DFT results

r²SCAN gives Ni$_3$YP$_2$ (C2/m, No. 12) a resistivity–mean free path product along the worst axis of 19.0 ×10⁻¹⁶ Ω m². r2SCAN+rVV10 gives SnLa$_2$N (Cccm, No. 66) a resistivity–mean free path product along the worst axis of 71.3 ×10⁻¹⁶ Ω m². r²SCAN gives Cu$_3$La$_2$Si$_3$ (Amm2, No. 38) a resistivity–mean free path product along the worst axis of 34.1 ×10⁻¹⁶ Ω m². r²SCAN gives CuSi (Immm, No. 71) a resistivity–mean free path product along the worst axis of 13.1 ×10⁻¹⁶ Ω m². r²SCAN predicts that BaGe (I4$_1$/amd, No. 141) has a resistivity–mean free path product along the worst axis of 737 ×10⁻¹⁶ Ω m². r²SCAN predicts that Pd$_4$Y$_3$As$_4$ (Immm, No. 71) has a resistivity–mean free path product along the worst axis of 56.8 ×10⁻¹⁶ Ω m². r²SCAN gives PtScSr (P4/nmm, No. 129) a resistivity–mean free path product along the worst axis of 49.4 ×10⁻¹⁶ Ω m². r2SCAN+rVV10 gives MnCuBaTe$_3$ (Cmcm, No. 63) a resistivity–mean free path product along the worst axis of 51.9 ×10⁻¹⁶ Ω m² and a current spin polarization of 79 %. r²SCAN gives Sn$_4$Mg$_2$Ca$_3$ (C2/m, No. 12) a resistivity–mean free path product along the worst axis of 104 ×10⁻¹⁶ Ω m². r²SCAN predicts that CaScZn4 (Pmmm) has a resistivity–mean free path product along the worst axis of 21.0 ×10⁻¹⁶ Ω m². r²SCAN predicts that Hf4CoZn3 (P4/mmm) has a resistivity–mean free path product along the worst axis of 32.0 ×10⁻¹⁶ Ω m² and a current spin polarization of 11 %. r²SCAN gives Rh$_2$BaSi$_2$ (Fddd, No. 70) a resistivity–mean free path product along the worst axis of 40.1 ×10⁻¹⁶ Ω m². r²SCAN predicts that Ca3Hg (Pnma) has a resistivity–mean free path product along the worst axis of 46.2 ×10⁻¹⁶ Ω m² and a current spin polarization of 82 %. r²SCAN predicts that CuYCaSi$_3$ (Fmmm, No. 69) has a resistivity–mean free path product along the worst axis of 35.8 ×10⁻¹⁶ Ω m².